Simulation summary

r²SCAN+D4 predicts that C4H6N4O3Te2 in P-1 has a hole effective mass (harmonic mean over directions) of 2.619 mₑ.

vdW-DF3-opt2 gives BaBiNa in P4/nmm a hole effective mass (harmonic mean over directions) of 0.231 mₑ.

PBEsol predicts that coesite (O2Si) in C2/c (+0.8% equibiaxial strain in (010)) has a hole effective mass (harmonic mean over directions) of 3.781 mₑ, an energy relative to the unstrained structure of 0.820 meV/atom and an average of the two in-plane principal stresses (tension taken as positive) of 1.781 GPa.

rSCAN gives PbZnTe2 in R3m (+2% biaxial strain in the (0001) plane) a hole effective mass (harmonic mean over directions) of 0.434 mₑ.

PBEsol predicts that O4SiZn2 in I-42d (-3% uniaxial deformation along [001], cell otherwise fixed) (remark: doubtful) has a hole effective mass (harmonic mean over directions) of 2.577 mₑ.

r²SCAN+D3(BJ) gives AlInMgSe4 in Imma (remark: doubtful) a hole effective mass (harmonic mean over directions) of 0.694 mₑ.

r²SCAN+D3(BJ) gives C3H6N8 in P-1 (+2% equibiaxial strain in (001)) (remark: doubtful) a hole effective mass (harmonic mean over directions) of 3.215 mₑ.

PBEsol predicts that CaBi2HfO6 in P-6m2 (remark: doubtful: two programs disagree under PBEsol) has a hole effective mass (harmonic mean over directions) of 1.715 mₑ.

GLLB-SC gives KAg3ZrSe2S2 in Cmm2 a hole effective mass (harmonic mean over directions) of 0.851 mₑ.

HSE06 gives CdN3O6Tl in R3 (remark: doubtful) a hole effective mass (harmonic mean over directions) of 1.444 mₑ.

TASK gives Lu2Se7Zr2 in Fd-3m (remark: doubtful) a hole effective mass (harmonic mean over directions) of 0.420 mₑ.

LDA gives Pb2Sb2O7 in Imma a hole effective mass (harmonic mean over directions) of 1.523 mₑ.

PBEsol predicts that Ge3In2O12Rb2Si in P1 (remark: doubtful) has a hole effective mass (harmonic mean over directions) of 6.747 mₑ.

LDA+U predicts that AlCu2GaO4 in P-3m1 (remark: doubtful) has a hole effective mass (harmonic mean over directions) of 2.678 mₑ.

r2SCAN predicts that O3PbSr in R-3c (remark: doubtful) has a hole effective mass (harmonic mean over directions) of 0.966 mₑ.

PBEsol+D3(BJ) predicts that Ga3SSe2 in P3m1 ((0001) plane strained biaxially by +1.5%, remaining dimensions unchanged) has a hole effective mass (harmonic mean over directions) of 0.187 mₑ, an energy relative to the unstrained structure of 3.754 meV/atom and an average of the two in-plane principal stresses (tension taken as positive) of 1.942 GPa.

r²SCAN+D3(BJ) predicts that InGa7Se5S3 in P3m1 (at 4.5 GPa) has a hole effective mass (harmonic mean over directions) of 0.314 mₑ.

PBEsol gives Mg2N4SnZr in P2/m a hole effective mass (harmonic mean over directions) of 0.730 mₑ.

WC gives Br2CdCl2Na2 in I4/mmm a hole effective mass (harmonic mean over directions) of 1.532 mₑ.

HSE06 predicts that Fr2NiH4 in I4/mmm (remark: doubtful) has a hole effective mass (harmonic mean over directions) of 8.020 mₑ.

PBEsol predicts that AuGeInS2Se2 in C2 (-0.8% [100] uniaxial strain) has a hole effective mass (harmonic mean over directions) of 0.189 mₑ, an energy relative to the unstrained structure of 0.449 meV/atom and a uniaxial stress σ (positive in tension) of -0.712 GPa.

TASK gives HgLi2O4Pb in I-42m a hole effective mass (harmonic mean over directions) of 4.186 mₑ.

rVV10 predicts that C4H4FN3O in P2_1/c (under 2 GPa pressure) has a hole effective mass (harmonic mean over directions) of 3.006 mₑ.

PBEsol predicts that Au3NaTe4Ti in P-43m has a hole effective mass (harmonic mean over directions) of 0.282 mₑ.

LDA gives C22H14N2 in P2_1/c (under 4 GPa pressure) a hole effective mass (harmonic mean over directions) of 1.651 mₑ.

r2SCAN predicts that H4Lu2S2Sr in I4/mmm has a hole effective mass (harmonic mean over directions) of 0.523 mₑ.

r²SCAN+rVV10 predicts that FrCsMnF5 in Pmmm (remark: doubtful) has a hole effective mass (harmonic mean over directions) of 2.677 mₑ.

r2SCAN predicts that CaB4O7 in Cmcm has a hole effective mass (harmonic mean over directions) of 2.796 mₑ.

PBEsol gives Cl5Li2Tl in I4mm (remark: doubtful) a hole effective mass (harmonic mean over directions) of 1.271 mₑ.

optB88-vdW predicts that HfS2 in P-3m1 (at the lattice parameters of HfSe2) has a hole effective mass (harmonic mean over directions) of 1.008 mₑ.

r²SCAN+rVV10 predicts that BrCl2IMn2 in R3m (+0.5% [0001] uniaxial strain) has a hole effective mass (harmonic mean over directions) of 0.643 mₑ, a maximum site-projected spin moment of 4.536 μ_B, an energy relative to the unstrained structure of 0.020 meV/atom and a uniaxial stress σ (positive in tension) of 0.112 GPa.

GFN1-xTB (tight binding) gives ramsdellite TiO2 in Pnma (-1.5% uniaxial strain along [010]) a hole effective mass (harmonic mean over directions) of 1.129 mₑ, an energy relative to the unstrained structure of 1.922 meV/atom and a uniaxial stress σ (positive in tension) of -4.210 GPa. In experiments on unstrained TiO2 (anatase, I41/amd), the hole mass is 0.8 m_e (298 K).